{"formula": "Al1 Hf2 Ni4 Zn1", "sg": "P-3m1, No. 164", "xc": "HSE06 hybrid DFT", "B0 [GPa]": 161}
{"formula": "Ca2 Ni1 Pt3 Sb4", "sg": "P-4m2, No. 115", "xc": "r2SCAN meta-GGA", "Im ε_inter at ħω = 3 eV": 9.2, "Im ε_inter at ħω = 5 eV": 8.0}
{"formula": "Mn1 S4 Zn3", "sg": "P3m1, No. 156", "case": "temp. 300 K", "xc": "r2SCAN meta-GGA", "median phonon MFP for thermal transport [nm]": 250, "κ-weighted median phonon speed [km/s]": 2.5, "median phonon lifetime (heat-carrying modes) [ps]": 94}
{"formula": "Ibam Ba2ZnAs2 (110) grown on P-4m2 InGaAs2 (100) [zincblende (110)]", "xc": "r²SCAN+rVV10 with HSE06 band edges", "VBO (film relative to the substrate) [eV]": 0.49, "CBO (film relative to the substrate) [eV]": 1.05}